Computed values

formula  symmetry  method  E$_f$ [eV atom⁻¹]
Cs2NaSbBr6  Fm-3m  r²SCAN+rVV10  -1.50
GeMo$_2$  P4/nmm, No. 129  r2SCAN meta-GGA  0.04
Ga$_2$H$_3$O$_9$P$_3$  P6$_3$/m, No. 176  r2SCAN meta-GGA  -1.84
Co$_3$Mo$_2$Rh$_3$  Amm2, No. 38  r2SCAN meta-GGA  -0.06